Computed values

- Sc7Co2Se2 (Imm2), (010) surface, 6.9 Å film: r2SCAN surface energy 1.93 J/m²
- tokyoite (Ba2MnV2O8(OH)), (10-1) surface plane, terminated by BaO2 over 2 V: r²SCAN+U surface energy 0.83 J/m²
- H2 Hf1 S1 (Pmmn, No. 59), (021) surface plane: r2SCAN surface energy 0.78 J/m²
- Au3 Ti1 Zn2 (P4/mmm, No. 123), (110) surface plane, 4.3 Å thick film: WC (remark: doubtful: it includes the strain energy of another functional's geometry) surface energy 1.53 J/m²
- Ir1 P2 (P21/c, No. 14), (010) surface plane, 5.8 Å thick film: r²SCAN+D3(BJ)-ATM surface energy 1.95 J/m²
- Al5 Au1 Ru4 (P4/mmm, No. 123), (110) surface plane, 6.4 Å thick film: PET-OMat-S (machine-learned potential) surface energy 1.81 J/m²
- Ba1 Sr2 Zn4 (Immm, No. 71), (100) surface plane, 6.6 Å thick film: HSE06 (remark: doubtful: it includes the strain energy of another functional's geometry) surface energy 0.52 J/m²
- YZnGe (P63/mmc), (10-13) surface: r2SCAN surface energy 1.31 J/m²
- Co2Ni6Cu2H5 (P-3m1), (0001) surface: r2SCAN surface energy 1.09 J/m²
- Ba1 N4 Nb2 (Cc, No. 9), (010) surface plane, terminated by N over Nb: r2SCAN surface energy 1.53 J/m²
- O7 Tb2 V2 (Fd-3m, No. 227), (111) surface plane: r2SCAN surface energy 0.91 J/m²
- Ga1 In3 Li1 P3 S1 Te1 (C2, No. 5), (010) surface plane: r²SCAN+rVV10 surface energy 0.51 J/m²